Simulation summary

Ti3CoIr2Al6 in Cmmm, at 10 GPa; PBEsol; average DOS within approximately ±0.4 eV of the Fermi level: 0.619 states/eV per atom
MnRhZn$_2$ in Fm$\bar{3}$m, no. 225; r²SCAN; formation enthalpy: -0.4 eV atom⁻¹
TiRhZn$_2$ in Pmmn, no. 59; r²SCAN (remark: metallic, and in good metals electrons carry most of the heat); Pugh's ratio B/G: 2.45; longitudinal sound velocity: 5.37 km/s; transverse acoustic velocity: 2.76 km/s; average sound velocity: 3.09 km/s; Debye temperature T$_D$: 380 K; minimum lattice thermal conductivity: 1.0 W/(m·K)
Ba$_3$CaCuSi$_6$O$_{17}$ in Ama2, no. 40; r²SCAN; nearest-neighbour Si–O distance: 1.57 Å; nearest-neighbour Cu–O distance: 1.93 Å; nearest-neighbour Ca–O distance: 2.39 Å; nearest-neighbour Ba–O distance: 2.62 Å
Sc$_5$Ir$_4$Ga in P4/mmm, no. 123; r²SCAN; plasma energy: 3.38 eV; rms band velocity at the Fermi level: 5.18 ×10⁵ m/s; λ × ρ$_0$: 24.4 ×10⁻¹⁶ Ω m²; smallest intraband plasma frequency: 3.18 eV; maximum plasma energy ħω_p: 3.77 eV; electrical resistivity times electron mean free path (ρ·λ) for transport along the best axis: 23.1 ×10⁻¹⁶ Ω m²
BaLaCuS$_3$(100) slab in Pnma, no. 62, top layer S, then S (out of LaS), La (out of LaS) and Cu, from the bulk band edges; r²SCAN; E$_{vac}$ − E$_{VBM}$: 6.5 eV
Rb$_2$SnCl$_2$F$_2$ in Pnma, no. 62; r2SCAN+rVV10; volume per atom: 26 A^3/atom
Mg$_6$Rh$_2$Cu in P$\bar{3}$m1, no. 164; r²SCAN; reflectance (λ = 450 nm): 56 %; reflectance (λ = 550 nm): 51 %; reflectance (λ = 633 nm): 53 %; reflectance (λ = 650 nm): 54 %
CsCuUTe$_4$ in P2$_1$/m, no. 11; r2SCAN+rVV10; electron occupation of the 5p subshell per cesium atom: 6.0; barycentre of the filled part of the Cs 5p band referenced to the Fermi energy: -8.66 eV; electron occupation of the 3d subshell per copper atom: 9.7; barycentre of the filled part of the Cu 3d band referenced to the Fermi energy: -2.54 eV; electron occupation of the 6d subshell per uranium atom: 2.6; electron occupation of the 5f subshell per uranium atom: 2.9
orthorhombic tantalum(V) nitride (001) covered by bcc niobium(110); r2SCAN+rVV10 (remark: this method failed a lab check: work of separation); work of interfacial separation: 3.76 J m-2
Sc$_2$InN in P6$_3$/mmc, no. 194; r²SCAN; volume per atom: 17 A^3/atom
Ho3CuSnS7 in P63; r²SCAN (remark: 4f levels left out); E above hull: 21 meV/atom; ρ: 5.92 g/cm³; ΔE$_f$ with SOC: -1.652 eV atom⁻¹ [observed: density 6.01 g/cm³ (hexagonal, calculated from X-ray cell)]
Ca$_3$Al$_2$Si$_2$ in Immm, no. 71; HSE06 + spin-orbit coupling; S$_{undoped}$(300 K) with DOS scattering: -8 μV/K; S$_{undoped}$(600 K) with DOS scattering: -9 μV/K
cubic Cu$_3$N, on the r2SCAN structure; LC-ωPBE; calculated bandgap energy: 4.6 eV [observed: band gap 1.75 eV]
SrPt(BO$_3$)$_2$ in R$\bar{3}$, no. 148; r²SCAN; energy separation between the two highest valence bands: 0.19 eV
Ba$_2$SrO$_3$ in Fddd, no. 70, at 300 K; r²SCAN; third-order force as a percentage of the second-order force for classical thermal displacements: 18; percent of heat-carrying phonon scattering due to four-phonon processes: 14
Ca3ZnO4 in Cmmm; r²SCAN (remark: has imaginary modes; without LO-TO splitting); highest Γ-point phonon frequency: 527 cm⁻¹
BiNbO4 in P2/c, on the lattice of InNbO4; r²SCAN; min. optical phonon freq. at Γ (imag. as negative): 84.97 cm⁻¹
AlThSbO$_6$ in P312, no. 149; r²SCAN; electron effective mass in the ab plane: 0.72 m_0; electron effective mass along c: 0.61 m_0
Ge3N4 in P31c, Al on Ge's site, site 6c at 0.09 0.83 0.3; DD-RSH-CAM; charge-state transition level (+1/0) referenced to the VBM: 0.08 eV; charge-state transition level (+1/0) under the CBM: 4.45 eV; charge-state transition level (0/-1) referenced to the VBM: 1.35 eV; charge-state transition level (0/-1) under the CBM: 3.17 eV
Ca3PbTe2Br4 in Pm; r²SCAN; electron band mass: 0.47 m_0
wurtzite AlAs in P63mc, -1.2% uniaxial strain along [0001]; r²SCAN; min. optical phonon freq. at Γ (imag. as negative): 74.89 cm⁻¹; lattice thermal conductivity (κ$_{xx}$ + κ$_{yy}$ + κ$_{zz}$)/3 at room temperature: 91.11 W/(m·K); κ$_{ph}$(300 K) perpendicular to the c axis: 91.32 W/(m·K); phonon thermal conductivity along the c-axis at room temperature: 90.69 W/(m·K); mean phonon thermal conductivity κ$_{ph}$ at room temperature, excluding phonon-isotope scattering: 91.11 W/(m·K) [observed: unstrained AlAs (F-43m): thermal conductivity 0.8 W/(cm K) (300 K)]
H2MnP2O7 in C2/c, Cr substituting for Mn, 1 in 4; PBEsol+DMFT; largest screened d-shell local moment in the paramagnetic phase: 4.873 Bohr magnetons; max. instantaneous d moment: 4.886 Bohr magnetons
R-Nb$_2$O$_5$ in C2/m, no. 12, -1.2% uniaxial strain along [001]; GLLB-SC; electron band mass: 0.71 m_0 [observed: unstrained Nb2O5 (phase not stated): electron mass 3 m_e (density-of-states)]